Computed values

| Compound | Symmetry | Case | observed | Functional | Remark | Result |
|---|---|---|---|---|---|---|
| alpha-Ge | - | substitutional S impurity (SGe) | Ge (Fd-3m): defect level below the conduction band 280 meV (for S, double donor, neutral state D0 (0/+), substitutional), defect level below the conduction band 0.3 eV (for S, donor (+/0), substitutional) | DFT (r2SCAN) | - | transition level above valence band (+2/+1) 0.04 eV; transition level above valence band (+1/0) 0.27 eV |
| wurtzite GaN | - | C-F pair (CN–FN) | - | hybrid DFT (HSE06) | - | transition level above valence band (+2/+1) 0.05 eV; transition level below conduction band (+2/+1) 3.15 eV; transition level above valence band (+1/-1) 3.04 eV; transition level below conduction band (+1/-1) 0.16 eV |
| Cu4KAsS4 | P2_1 | Cu antisite on the As site (CuAs) | - | r2SCAN with HSE06 band edges | - | transition level above valence band (-2/-4) 2.11 eV; transition level below conduction band (-2/-4) 0.14 eV |
| alpha-BeO | - | vacancy-vacancy pair (VO–VO) | - | hybrid DFT (HSE06) | - | transition level above valence band (-1/-2) 7.95 eV; transition level below conduction band (-1/-2) 1.63 eV |
| ZnSr2SbP | P2_1/m | missing Sr atom (VSr), 2e (0.19, 0.25, 0.4) | - | r2SCAN+rVV10 with HSE06 band edges | further charges may be stable | transition level above valence band (0/-2) 0.09 eV; transition level below conduction band (0/-2) 0.91 eV |
| O71.43Ta28.57 glass | - | Ga atom occupying a Ta site (GaTa), site average | - | hybrid DFT (HSE06) | this method failed its lab check; a learned potential made the glass; the carrier often lies away from the defect; often metastable | transition level above valence band (-3/-4) 4.69 eV; transition level below conduction band (-3/-4) 0.20 eV |
| InSiTe3 | C2/m | Br atom occupying a Te lattice site (BrTe), 8j site at (0.24, 0.17, 0.74) | - | r2SCAN+rVV10 with HSE06 band edges | further charges may be stable | transition level above valence band (+1/0) 1.07 eV; transition level below conduction band (+1/0) 0.03 eV |
| AlTlGeS3 | P2_1/m | S antisite on the Ge site (SGe) | - | r2SCAN with HSE06 band edges | - | transition level above valence band (0/-1) 0.01 eV; transition level below conduction band (0/-1) 1.10 eV; transition level above valence band (-1/-2) 0.05 eV; transition level below conduction band (-1/-2) 1.06 eV |